| Compound | Symmetry | Functional | Remark | Magnetic moment per formula unit [μB] |
|---|---|---|---|---|
| monoclinic PbCu<sub>2</sub>F<sub>6</sub> | C2/m, No. 12 | r²SCAN+U | - | 0.00 |
| Ni7Sn8 | P2/m | r2SCAN | - | 0.00 |
| monoclinic La<sub>3</sub>AgFe<sub>4</sub>O<sub>12</sub> | Pm, No. 6 | r²SCAN+U | - | 0.00 |
| monoclinic Nb<sub>4</sub>VS<sub>4</sub> | C2/m, No. 12 | r2SCAN | - | 0.00 |
| monoclinic Li<sub>2</sub>ZnGeO<sub>4</sub> (lithium zinc orthogermanate) | Pc, No. 7 | r2SCAN | - | 0.00 |
| layered perovskite samarium dititanate | - | r2SCAN | 4f moments left out | 0.00 |
| hexagonal Cu<sub>3</sub>Sn | P6<sub>3</sub>/mmc, No. 194 | r2SCAN | - | 0.00 |
| monoclinic Zr<sub>5</sub>Co | Cm, No. 8 | r2SCAN | - | 0.00 |
| cubic Fe<sub>3</sub>Zn | Pm-3n, No. 223 | PBE | - | 6.9 |
| tetragonal Hf<sub>16</sub>Zr<sub>8</sub>Ge<sub>7</sub>RuO<sub>64</sub> | P-42m, No. 111 | r2SCAN | - | 0.00 |
| TlMnF4·H2O | C2/c | r²SCAN+U | - | 0.00 |
| rhombohedral KCu<sub>4</sub>As<sub>2</sub> | R-3m, No. 166 | PBEsol | - | 0.00 |
| triclinic Al<sub>2</sub>CrV<sub>2</sub>O<sub>11</sub> | P1, No. 1 | r2SCAN | - | 0.00 |
| rhombohedral SrBiFeTiO<sub>6</sub> | R3, No. 146 | r2SCAN | - | 0.00 |
| trigonal K<sub>6</sub>TiCr<sub>2</sub>F<sub>18</sub> | P321, No. 150 | PBE+U | another spin order may be lower | 4.00 |
| cubic VFeCoGa | F-43m, No. 216 | PBEsol | other calculations of this phase find no net moment | 0.97 |
| tetragonal LaNi<sub>2</sub>Si<sub>2</sub> | I4/mmm, No. 139 | r2SCAN | - | 0.00 |
| orthorhombic LaCr<sub>4</sub>Cu<sub>3</sub>O<sub>12</sub> | Immm, No. 71 | r2SCAN | - | 0.00 |
| monoclinic MnRuBr<sub>5</sub> | C2/m, No. 12 | r²SCAN+U+rVV10 | - | 0.00 |
| trigonal BaCd<sub>2</sub>P<sub>2</sub> | P-3m1, No. 164 | r²SCAN+rVV10 | - | 0.00 |
| tetragonal PbFe<sub>2</sub>Se<sub>4</sub> | I422, No. 97 | r²SCAN+rVV10 | - | 0.00 |
| tetragonal MnNiGa<sub>4</sub> | P4/mmm, No. 123 | SCAN | another spin order may be lower | 3.28 |
| monoclinic Na<sub>6</sub>Mn<sub>2</sub>FeO<sub>6</sub> | C2/c, No. 15 | PBE+U | - | 0.00 |
| cubic TiIn | Pm-3m, No. 221 | PBEsol | doubtful | 0.44 |